According to PBEsol+DMFT, LiAgCu4Ga2S8 in Amm2 (-2% biaxial strain parallel to (010)) has a Sommerfeld coefficient of 27.09 mJ/(mol K²).

At the PBEsol+DMFT level, a slab model of the (0001) surface of Y4Ru2Ag (thickness t ≈ 8 Å (ordered-cell indices), Er substitution at the outermost Y sites) shows a Sommerfeld coefficient of 10.626 mJ/(mol K²).

According to PBEsol+DMFT, WCo4 in I4/m has a Sommerfeld coefficient of 43.810 mJ/(mol K²).

According to PBEsol+DMFT, the (100) SrNiGeN surface in P4/nmm (7.5 Å thick film) has a Sommerfeld coefficient of 3.516 mJ/(mol K²).